Computed values

ErBi2O4Cl (#123)
functional: r²SCAN
O quadrupolar coupling constant C_Q (absolute value): 3.87 MHz
highest-frequency O NQR line: 1.03 MHz

La2Co4InGe3 (P-4m2)
functional: r²SCAN
In quadrupolar coupling constant C_Q (absolute value): 290 MHz
highest-frequency In NQR line: 48.3 MHz

BaVS3 (barium vanadium trisulfide) (#62)
functional: r²SCAN
V quadrupolar coupling constant C_Q (absolute value): 11.2 MHz
highest-frequency V NQR line: 2.40 MHz